Calculated properties

| compound | symmetry | method | result |
|---|---|---|---|
| tetragonal TlSe | I4/mcm | r2SCAN+rVV10 | vibrational free energy F_vib at T = 50 K 13 meV per atom; vibrational free energy F_vib at T = 100 K 3 meV per atom; vibrational free energy F_vib at T = 200 K -34 meV per atom; vibrational free energy F_vib at T = 298 K -82 meV per atom; vibrational free energy F_vib at T = 600 K -276 meV per atom; vibrational free energy F_vib at T = 1000 K -592 meV per atom |
| Hf2CN | #166 | r2SCAN | vibrational free energy F_vib at T = 50 K 64 meV per atom; vibrational free energy F_vib at T = 100 K 62 meV per atom; vibrational free energy F_vib at T = 200 K 51 meV per atom; vibrational free energy F_vib at T = 298 K 33 meV per atom; vibrational free energy F_vib at T = 600 K -58 meV per atom; vibrational free energy F_vib at T = 1000 K -235 meV per atom |
| ZnTi2O2(PO4)2 | #43 | r2SCAN | vibrational free energy F_vib at T = 50 K 87 meV per atom; vibrational free energy F_vib at T = 100 K 85 meV per atom; vibrational free energy F_vib at T = 200 K 77 meV per atom; vibrational free energy F_vib at T = 298 K 62 meV per atom; vibrational free energy F_vib at T = 600 K -14 meV per atom; vibrational free energy F_vib at T = 1000 K -168 meV per atom |
| Tm2Cu2O5 | Pna21 | r2SCAN | vibrational free energy F_vib at T = 50 K 58 meV per atom; vibrational free energy F_vib at T = 100 K 56 meV per atom; vibrational free energy F_vib at T = 200 K 45 meV per atom; vibrational free energy F_vib at T = 298 K 26 meV per atom; vibrational free energy F_vib at T = 600 K -70 meV per atom; vibrational free energy F_vib at T = 1000 K -254 meV per atom |
| AgPS3 | #12 | r2SCAN | vibrational free energy F_vib at T = 50 K 42 meV per atom; vibrational free energy F_vib at T = 100 K 37 meV per atom; vibrational free energy F_vib at T = 200 K 17 meV per atom; vibrational free energy F_vib at T = 298 K -12 meV per atom; vibrational free energy F_vib at T = 600 K -143 meV per atom; vibrational free energy F_vib at T = 1000 K -373 meV per atom |
| C | #227 | r2SCAN | vibrational free energy F_vib at T = 50 K 183 meV per atom; vibrational free energy F_vib at T = 100 K 183 meV per atom; vibrational free energy F_vib at T = 200 K 183 meV per atom; vibrational free energy F_vib at T = 298 K 182 meV per atom; vibrational free energy F_vib at T = 600 K 163 meV per atom; vibrational free energy F_vib at T = 1000 K 101 meV per atom |
| ordered MgTe0.8S0.2 | #119 | r2SCAN+rVV10 | vibrational free energy F_vib at T = 50 K 31 meV per atom; vibrational free energy F_vib at T = 100 K 26 meV per atom; vibrational free energy F_vib at T = 298 K -28 meV per atom; vibrational free energy F_vib at T = 600 K -169 meV per atom; vibrational free energy F_vib at T = 1000 K -415 meV per atom |
| KOsF6 | #148 | r2SCAN | vibrational free energy F_vib at T = 50 K 51 meV per atom; vibrational free energy F_vib at T = 100 K 47 meV per atom; vibrational free energy F_vib at T = 200 K 30 meV per atom; vibrational free energy F_vib at T = 298 K 4 meV per atom; vibrational free energy F_vib at T = 600 K -114 meV per atom; vibrational free energy F_vib at T = 1000 K -327 meV per atom |
| ZnPdPt2O6 | Cmmm | r2SCAN | vibrational free energy F_vib at T = 50 K 73 meV per atom; vibrational free energy F_vib at T = 100 K 71 meV per atom; vibrational free energy F_vib at T = 200 K 63 meV per atom; vibrational free energy F_vib at T = 298 K 47 meV per atom; vibrational free energy F_vib at T = 600 K -34 meV per atom; vibrational free energy F_vib at T = 1000 K -197 meV per atom |
| Rb6AlSb3 | #11 | r2SCAN+rVV10 | vibrational free energy F_vib at T = 50 K 14 meV per atom; vibrational free energy F_vib at T = 100 K 4 meV per atom; vibrational free energy F_vib at T = 200 K -33 meV per atom; vibrational free energy F_vib at T = 298 K -80 meV per atom; vibrational free energy F_vib at T = 600 K -271 meV per atom; vibrational free energy F_vib at T = 1000 K -585 meV per atom |
| K2Al(SO4)F3 | #60 | r2SCAN | vibrational free energy F_vib at T = 50 K 74 meV per atom; vibrational free energy F_vib at T = 100 K 72 meV per atom; vibrational free energy F_vib at T = 200 K 61 meV per atom; vibrational free energy F_vib at T = 298 K 42 meV per atom; vibrational free energy F_vib at T = 600 K -49 meV per atom; vibrational free energy F_vib at T = 1000 K -224 meV per atom |
| LiGeTaO5 | #14 | r2SCAN | vibrational free energy F_vib at T = 50 K 74 meV per atom; vibrational free energy F_vib at T = 100 K 72 meV per atom; vibrational free energy F_vib at T = 200 K 64 meV per atom; vibrational free energy F_vib at T = 298 K 48 meV per atom; vibrational free energy F_vib at T = 600 K -34 meV per atom; vibrational free energy F_vib at T = 1000 K -197 meV per atom |
| TaSe2 | R-3m | r2SCAN+rVV10 | vibrational free energy F_vib at T = 50 K 28 meV per atom; vibrational free energy F_vib at T = 100 K 24 meV per atom; vibrational free energy F_vib at T = 200 K 3 meV per atom; vibrational free energy F_vib at T = 298 K -28 meV per atom; vibrational free energy F_vib at T = 600 K -168 meV per atom; vibrational free energy F_vib at T = 1000 K -413 meV per atom |
| C22H12MnO8 | #2 | r2SCAN+rVV10 | vibrational free energy F_vib at T = 50 K 189 meV per atom; vibrational free energy F_vib at T = 100 K 189 meV per atom; vibrational free energy F_vib at T = 200 K 184 meV per atom; vibrational free energy F_vib at T = 298 K 175 meV per atom; vibrational free energy F_vib at T = 600 K 130 meV per atom; vibrational free energy F_vib at T = 1000 K 32 meV per atom |
| Ba2TeSe5 | Cm | r2SCAN+rVV10 | vibrational free energy F_vib at T = 50 K 18 meV per atom; vibrational free energy F_vib at T = 100 K 10 meV per atom; vibrational free energy F_vib at T = 200 K -20 meV per atom; vibrational free energy F_vib at T = 298 K -62 meV per atom; vibrational free energy F_vib at T = 600 K -234 meV per atom; vibrational free energy F_vib at T = 1000 K -523 meV per atom |
| Ca6HfO8 | #225 | r2SCAN | vibrational free energy F_vib at T = 50 K 57 meV per atom; vibrational free energy F_vib at T = 100 K 56 meV per atom; vibrational free energy F_vib at T = 200 K 48 meV per atom; vibrational free energy F_vib at T = 298 K 31 meV per atom; vibrational free energy F_vib at T = 600 K -57 meV per atom; vibrational free energy F_vib at T = 1000 K -232 meV per atom |
| Sr3Cu2Zn2As4 | #164 | r2SCAN | vibrational free energy F_vib at T = 50 K 25 meV per atom; vibrational free energy F_vib at T = 100 K 20 meV per atom; vibrational free energy F_vib at T = 200 K -3 meV per atom; vibrational free energy F_vib at T = 298 K -36 meV per atom; vibrational free energy F_vib at T = 600 K -184 meV per atom; vibrational free energy F_vib at T = 1000 K -439 meV per atom |
| Ca2MnFeO5 | Pnma | r2SCAN+U | vibrational free energy F_vib at T = 50 K 62 meV per atom; vibrational free energy F_vib at T = 100 K 60 meV per atom; vibrational free energy F_vib at T = 200 K 51 meV per atom; vibrational free energy F_vib at T = 298 K 35 meV per atom; vibrational free energy F_vib at T = 600 K -54 meV per atom; vibrational free energy F_vib at T = 1000 K -227 meV per atom |
| AuScSnS3 | #63 | r2SCAN | vibrational free energy F_vib at T = 50 K 32 meV per atom; vibrational free energy F_vib at T = 100 K 26 meV per atom; vibrational free energy F_vib at T = 200 K 5 meV per atom; vibrational free energy F_vib at T = 298 K -27 meV per atom; vibrational free energy F_vib at T = 600 K -167 meV per atom; vibrational free energy F_vib at T = 1000 K -412 meV per atom |
| Ca4LuO(BO3)3 | Cm | r2SCAN | vibrational free energy F_vib at T = 50 K 87 meV per atom; vibrational free energy F_vib at T = 100 K 85 meV per atom; vibrational free energy F_vib at T = 200 K 77 meV per atom; vibrational free energy F_vib at T = 298 K 62 meV per atom; vibrational free energy F_vib at T = 600 K -17 meV per atom; vibrational free energy F_vib at T = 1000 K -174 meV per atom |
| Cu2ZnSnS4 | Pmn21 | r2SCAN | vibrational free energy F_vib at T = 50 K 36 meV per atom; vibrational free energy F_vib at T = 100 K 32 meV per atom; vibrational free energy F_vib at T = 200 K 14 meV per atom; vibrational free energy F_vib at T = 298 K -14 meV per atom; vibrational free energy F_vib at T = 600 K -141 meV per atom; vibrational free energy F_vib at T = 1000 K -369 meV per atom |
| Bi2IrO6 | Pc | r2SCAN | vibrational free energy F_vib at T = 50 K 56 meV per atom; vibrational free energy F_vib at T = 100 K 53 meV per atom; vibrational free energy F_vib at T = 200 K 41 meV per atom; vibrational free energy F_vib at T = 298 K 20 meV per atom; vibrational free energy F_vib at T = 600 K -83 meV per atom; vibrational free energy F_vib at T = 1000 K -275 meV per atom |
| Cs2SnGe3O9 | #176 | r2SCAN | vibrational free energy F_vib at T = 50 K 65 meV per atom; vibrational free energy F_vib at T = 100 K 62 meV per atom; vibrational free energy F_vib at T = 200 K 49 meV per atom; vibrational free energy F_vib at T = 298 K 28 meV per atom; vibrational free energy F_vib at T = 600 K -72 meV per atom; vibrational free energy F_vib at T = 1000 K -259 meV per atom |
| Co2TeO3 | C2/c | r2SCAN+U | vibrational free energy F_vib at T = 50 K 54 meV per atom; vibrational free energy F_vib at T = 100 K 51 meV per atom; vibrational free energy F_vib at T = 200 K 38 meV per atom; vibrational free energy F_vib at T = 298 K 16 meV per atom; vibrational free energy F_vib at T = 600 K -88 meV per atom; vibrational free energy F_vib at T = 1000 K -284 meV per atom |